Task: estimate the r2SCAN+rVV10 result for amorphous SnO2–Ga2O3–Al2O3–ZnO (57.3 mol% SnO2, 24.7 mol% Ga2O3, 8.7 mol% Al2O3, 9.3 mol% ZnO) (remark: a learned potential made the glass; this method failed its lab check; its conductivities tend to be low).
Answer: Allen-Feldman thermal conductivity (600 K) 0.947 W/(m K)

Task: estimate the r2SCAN+rVV10 result for amorphous Si73Ba17Ge10 oxide (remark: a learned potential made the glass; this method failed its lab check; its conductivities tend to be low).
Answer: Allen-Feldman thermal conductivity (600 K) 0.821 W/(m K)